First-principles data

Within r²SCAN+rVV10, KAgTiSe3 (space group P21/m) is found to have a Se 4p orbital occupancy per atom of 4.7 and a barycentre of the filled part of the Se 4p band referenced to the valence band edge E_v of -2.77 eV.
Within r²SCAN+U, Rb(UO2)2(C2O4)2(OH)·2H2O (space group P21/m) is found to have a Rb 4p orbital occupancy per atom of 6.0, a barycentre of the filled part of the Rb 4p band referenced to the valence band edge E_v of -8.38 eV, a U 6d orbital occupancy per atom of 1.7, a barycentre of the filled part of the U 6d band referenced to the valence band edge E_v of -3.32 eV, a U 5f orbital occupancy per atom of 2.6 and a barycentre of the filled part of the U 5f band referenced to the valence band edge E_v of -1.66 eV.
Within DFT (r2SCAN), Cs6Au5Br (space group C2/m) is found to have a Cs 5p orbital occupancy per atom of 6.0, a barycentre of the filled part of the Cs 5p band referenced to the valence band edge E_v of -7.67 eV, an Au 5d orbital occupancy per atom of 10, a barycentre of the filled part of the Au 5d band referenced to the valence band edge E_v of -1.29 eV, a Br 4p orbital occupancy per atom of 5.8 and a barycentre of the filled part of the Br 4p band referenced to the valence band edge E_v of -1.63 eV.
La₅Co₂In (space group No. 71) was studied in DFT (r2SCAN), where its In 5s orbital occupancy per atom equals 1.3, its DOS-weighted average of E − E_F over occupied In 5s states equals -5.23 eV, its In 5p orbital occupancy per atom equals 2.0 and its DOS-weighted average of E − E_F over occupied In 5p states equals -1.18 eV.
NbFe₂Ni₉ (space group No. 123) was studied in DFT (r2SCAN), where its Nb 4d orbital occupancy per atom equals 4.4, its DOS-weighted average of E − E_F over occupied Nb 4d states equals -3.68 eV, its Fe 3d orbital occupancy per atom equals 6.5, its DOS-weighted average of E − E_F over occupied Fe 3d states equals -3.91 eV, its Ni 3d orbital occupancy per atom equals 8.8 and its DOS-weighted average of E − E_F over occupied Ni 3d states equals -2.41 eV.
Ni(IO3)2·2H2O (space group Pbca) was studied in r²SCAN+rVV10, where its O 2p orbital occupancy per atom equals 4.9 and its barycentre of the filled part of the O 2p band referenced to the valence band edge E_v equals -3.74 eV.
Within DFT (r2SCAN), LaPdScSe₃ (space group No. 11) is found to have a La 5d orbital occupancy per atom of 1.9, a La 4f orbital occupancy per atom of 0.2, a DOS-weighted average of E − E_F over occupied La 4f states of -2.22 eV, a Pd 4d orbital occupancy per atom of 9.3, a DOS-weighted average of E − E_F over occupied Pd 4d states of -2.48 eV and a Sc 3d orbital occupancy per atom of 1.7.
Within DFT (r2SCAN), Y₂Rh₅CuSi₂ (space group No. 127) is found to have a Si 3p orbital occupancy per atom of 2.7 and a DOS-weighted average of E − E_F over occupied Si 3p states of -4.31 eV.
Within DFT (r2SCAN), La₂AuGa (space group No. 11) is found to have a Ga 4s orbital occupancy per atom of 1.3, a DOS-weighted average of E − E_F over occupied Ga 4s states of -5.79 eV, a Ga 4p orbital occupancy per atom of 2.4 and a DOS-weighted average of E − E_F over occupied Ga 4p states of -1.24 eV.
C12H14MnN4O14 (space group P-1) was studied in r²SCAN+U+rVV10, where its Mn 3d orbital occupancy per atom equals 5.1, its barycentre of the filled part of the Mn 3d band referenced to the valence band edge E_v equals -2.40 eV, its C 2p orbital occupancy per atom equals 2.4, its barycentre of the filled part of the C 2p band referenced to the valence band edge E_v equals -6.33 eV, its O 2p orbital occupancy per atom equals 4.7 and its barycentre of the filled part of the O 2p band referenced to the valence band edge E_v equals -4.66 eV.
Within r²SCAN+rVV10, B2H6 (space group P21/c) is found to have a B 2p orbital occupancy per atom of 2.4, a barycentre of the filled part of the B 2p band referenced to the valence band edge E_v of -2.14 eV, a H 1s orbital occupancy per atom of 0.9 and a barycentre of the filled part of the H 1s band referenced to the valence band edge E_v of -2.81 eV.
Within r²SCAN+rVV10, C₁₇H₉Cl₂NO₃Pb (space group No. 2) is found to have a Pb 6p orbital occupancy per atom of 1.0, a barycentre of the filled part of the Pb 6p band referenced to the valence band edge E_v of -2.39 eV, a C 2p orbital occupancy per atom of 2.7, a barycentre of the filled part of the C 2p band referenced to the valence band edge E_v of -5.34 eV, an O 2p orbital occupancy per atom of 4.4 and a barycentre of the filled part of the O 2p band referenced to the valence band edge E_v of -4.87 eV.
Ag₆CuS₄ (space group No. 5) was studied in DFT (r2SCAN), where its Ag 4d orbital occupancy per atom equals 9.8, its DOS-weighted average of E − E_F over occupied Ag 4d states equals -3.85 eV, its Cu 3d orbital occupancy per atom equals 9.7, its DOS-weighted average of E − E_F over occupied Cu 3d states equals -2.34 eV, its S 3p orbital occupancy per atom equals 4.9 and its DOS-weighted average of E − E_F over occupied S 3p states equals -3.26 eV.
Mn₃Fe₂Cr(PO₄)₆ (space group No. 1) was studied in r²SCAN+U, where its Mn 3d orbital occupancy per atom equals 4.8, its barycentre of the filled part of the Mn 3d band referenced to the valence band edge E_v equals -4.47 eV, its Fe 3d orbital occupancy per atom equals 5.9, its barycentre of the filled part of the Fe 3d band referenced to the valence band edge E_v equals -5.27 eV, its Cr 3d orbital occupancy per atom equals 4.0 and its barycentre of the filled part of the Cr 3d band referenced to the valence band edge E_v equals -2.71 eV.
Within DFT (r2SCAN), BaCu₂Sb₂ (space group No. 139) is found to have a Sb 5p orbital occupancy per atom of 4.1 and a DOS-weighted average of E − E_F over occupied Sb 5p states of -3.04 eV.
Within r²SCAN+rVV10, CsBaHgBr₅ (space group No. 15) is found to have a Br 4p orbital occupancy per atom of 5.7 and a barycentre of the filled part of the Br 4p band referenced to the valence band edge E_v of -0.83 eV.
Ba₂Mg₄Ge₃Si (space group No. 115) was studied in DFT (r2SCAN), where its Si 3p orbital occupancy per atom equals 3.6 and its DOS-weighted average of E − E_F over occupied Si 3p states equals -2.03 eV.
Sr6Si2ON (space group Fm-3m) was studied in r²SCAN+rVV10, where its Si 3p orbital occupancy per atom equals 4.1, its DOS-weighted average of E − E_F over occupied Si 3p states equals -0.56 eV, its O 2p orbital occupancy per atom equals 5.4, its DOS-weighted average of E − E_F over occupied O 2p states equals -3.38 eV, its N 2p orbital occupancy per atom equals 4.9 and its DOS-weighted average of E − E_F over occupied N 2p states equals -1.06 eV.
Sr2Au4Zn5 (space group Fmmm) was studied in DFT (r2SCAN), where its Au 5d orbital occupancy per atom equals 9.8, its DOS-weighted average of E − E_F over occupied Au 5d states equals -4.87 eV, its Zn 3d orbital occupancy per atom equals 10 and its DOS-weighted average of E − E_F over occupied Zn 3d states equals -7.59 eV.
SrAg4Bi2 (space group R-3m) was studied in DFT (r2SCAN), where its Ag 4d orbital occupancy per atom equals 9.9, its DOS-weighted average of E − E_F over occupied Ag 4d states equals -4.99 eV, its Bi 6s orbital occupancy per atom equals 1.8, its DOS-weighted average of E − E_F over occupied Bi 6s states equals -11.41 eV, its Bi 6p orbital occupancy per atom equals 4.3 and its DOS-weighted average of E − E_F over occupied Bi 6p states equals -2.73 eV.
Within r²SCAN+rVV10, C₉H₁₄GdN₃O₁₀ (space group No. 2) is found to have a Gd 4f orbital occupancy per atom of 7.1, a barycentre of the filled part of the Gd 4f band referenced to the valence band edge E_v of -2.25 eV, a C 2p orbital occupancy per atom of 2.3, a barycentre of the filled part of the C 2p band referenced to the valence band edge E_v of -5.09 eV, an O 2p orbital occupancy per atom of 4.8 and a barycentre of the filled part of the O 2p band referenced to the valence band edge E_v of -2.91 eV.
Ca₆MnO₈ (space group No. 225) was studied in r²SCAN+U, where its Mn 3d orbital occupancy per atom equals 4.8, its barycentre of the filled part of the Mn 3d band referenced to the valence band edge E_v equals -3.12 eV, its O 2p orbital occupancy per atom equals 5.3 and its barycentre of the filled part of the O 2p band referenced to the valence band edge E_v equals -1.34 eV.
Ac2(CN2)S2 (space group C2/m) was studied in DFT (r2SCAN), where its N 2p orbital occupancy per atom equals 3.8, its barycentre of the filled part of the N 2p band referenced to the valence band edge E_v equals -3.38 eV, its S 3p orbital occupancy per atom equals 4.6 and its barycentre of the filled part of the S 3p band referenced to the valence band edge E_v equals -1.01 eV.
Within DFT (r2SCAN), La6NiAg (space group I4/mmm) is found to have an Ag 4d orbital occupancy per atom of 9.7 and a DOS-weighted average of E − E_F over occupied Ag 4d states of -5.29 eV.